First-principles data

[DFT (r2SCAN)] Y3RuAg (space group C2/m), 99Ru Mössbauer spectrum: δ_IS (Ru, rel. to Ru metal) = 0.14 mm/s, ruthenium nuclear quadrupole coupling e²Qq = 1.05 mm/s, V_zz at the Ru nucleus = 13.6 ×10²¹ V/m², ruthenium electric field gradient (EFG) asymmetry parameter = 0.71
[DFT (r2SCAN)] Ta6CrRu intermetallic (space group I4/mmm), ruthenium-99 Mössbauer spectra: δ_IS (Ru, rel. to Ru metal) = 0.12 mm/s, ruthenium nuclear quadrupole coupling e²Qq = -0.05 mm/s, V_zz at the Ru nucleus = -0.71 ×10²¹ V/m², ruthenium electric field gradient (EFG) asymmetry parameter = 0.00
[DFT (r2SCAN)] Ru2PdGa3 intermetallic (space group Cmmm), ruthenium-99 Mössbauer spectra: δ_IS (Ru, rel. to Ru metal) = -0.65 mm/s, ruthenium nuclear quadrupole coupling e²Qq = -0.08 mm/s, V_zz at the Ru nucleus = -1.00 ×10²¹ V/m², ruthenium electric field gradient (EFG) asymmetry parameter = 0.19
[DFT (r2SCAN)] La2Mg4RuPd (space group Amm2), 99Ru Mössbauer spectrum: δ_IS (Ru, rel. to Ru metal) = -0.29 mm/s, ruthenium nuclear quadrupole coupling e²Qq = 0.98 mm/s, V_zz at the Ru nucleus = 12.6 ×10²¹ V/m², ruthenium electric field gradient (EFG) asymmetry parameter = 0.56
[DFT (r2SCAN)] RuIrZnGe (ruthenium iridium zinc germanide) (space group F-43m), ruthenium-99 Mössbauer spectra: δ_IS (Ru, rel. to Ru metal) = -0.69 mm/s, ruthenium nuclear quadrupole coupling e²Qq = 0.00 mm/s
[DFT (r2SCAN)] LaRu2Ga3 intermetallic (space group Cmcm), ruthenium-99 Mössbauer spectra: δ_IS (Ru, rel. to Ru metal) = -0.42 mm/s, ruthenium nuclear quadrupole coupling e²Qq = -0.62 mm/s, V_zz at the Ru nucleus = -8.06 ×10²¹ V/m², ruthenium electric field gradient (EFG) asymmetry parameter = 0.45
[DFT (r2SCAN)] La8RuAg2N (lanthanum ruthenium silver nitride) (space group P-1), ruthenium-99 Mössbauer spectra: δ_IS (Ru, rel. to Ru metal) = 0.15 mm/s, ruthenium nuclear quadrupole coupling e²Qq = -1.50 mm/s, V_zz at the Ru nucleus = -19.4 ×10²¹ V/m², ruthenium electric field gradient (EFG) asymmetry parameter = 0.46
[DFT (r2SCAN)] LaRuGa6 intermetallic (space group P4/mmm), ruthenium-99 Mössbauer spectra: δ_IS (Ru, rel. to Ru metal) = -0.35 mm/s, ruthenium nuclear quadrupole coupling e²Qq = 0.16 mm/s, V_zz at the Ru nucleus = 2.03 ×10²¹ V/m², ruthenium electric field gradient (EFG) asymmetry parameter = 0.00
[DFT (r2SCAN)] TaNb14Ru (space group P4/mmm), 99Ru Mössbauer spectrum: δ_IS (Ru, rel. to Ru metal) = 0.04 mm/s, ruthenium nuclear quadrupole coupling e²Qq = 0.02 mm/s, V_zz at the Ru nucleus = 0.29 ×10²¹ V/m², ruthenium electric field gradient (EFG) asymmetry parameter = 0.00
[DFT (r2SCAN)] Ba2CuRuO6 (barium copper ruthenium oxide) (space group I4/mmm), ruthenium-99 Mössbauer spectra: δ_IS (Ru, rel. to Ru metal) = 0.20 mm/s, ruthenium nuclear quadrupole coupling e²Qq = -0.46 mm/s, V_zz at the Ru nucleus = -5.95 ×10²¹ V/m², ruthenium electric field gradient (EFG) asymmetry parameter = 0.00
[DFT (r2SCAN)] Sc4RuRh2Sn intermetallic (space group R-3m), ruthenium-99 Mössbauer spectra: δ_IS (Ru, rel. to Ru metal) = -0.12 mm/s, ruthenium nuclear quadrupole coupling e²Qq = 0.26 mm/s, V_zz at the Ru nucleus = 3.35 ×10²¹ V/m², ruthenium electric field gradient (EFG) asymmetry parameter = 0.00
[DFT (r2SCAN)] Ru2MoSi (ruthenium molybdenum silicide) (space group P4/mmm), ruthenium-99 Mössbauer spectra: δ_IS (Ru, rel. to Ru metal) = -0.18 mm/s, ruthenium nuclear quadrupole coupling e²Qq = 0.11 mm/s, V_zz at the Ru nucleus = 1.44 ×10²¹ V/m², ruthenium electric field gradient (EFG) asymmetry parameter = 0.00
[DFT (r2SCAN)] LaRuSn intermetallic (space group C2/m), ruthenium-99 Mössbauer spectra: δ_IS (Ru, rel. to Ru metal) = -0.41 mm/s, ruthenium nuclear quadrupole coupling e²Qq = 1.28 mm/s, V_zz at the Ru nucleus = 16.5 ×10²¹ V/m², ruthenium electric field gradient (EFG) asymmetry parameter = 0.53
[DFT (r2SCAN)] RuPdAs (ruthenium palladium arsenide) (space group F-43m), ruthenium-99 Mössbauer spectra: δ_IS (Ru, rel. to Ru metal) = -0.75 mm/s, ruthenium nuclear quadrupole coupling e²Qq = 0.00 mm/s
[DFT (r2SCAN)] MnFeRu4Ga2 intermetallic (space group P4/mmm), ruthenium-99 Mössbauer spectra: δ_IS (Ru, rel. to Ru metal) = -0.38 mm/s, ruthenium nuclear quadrupole coupling e²Qq = -0.02 mm/s
[DFT (r2SCAN)] Ru2HfGa intermetallic (space group P4/mmm), ruthenium-99 Mössbauer spectra: δ_IS (Ru, rel. to Ru metal) = -0.38 mm/s, ruthenium nuclear quadrupole coupling e²Qq = -0.34 mm/s, V_zz at the Ru nucleus = -4.35 ×10²¹ V/m², ruthenium electric field gradient (EFG) asymmetry parameter = 0.00